DFT results

* Sr$_3$AgIn (Cmcm): r²SCAN interband contribution to ε$_2$ at 3 eV 5.1, interband contribution to ε$_2$ at 5 eV 3.6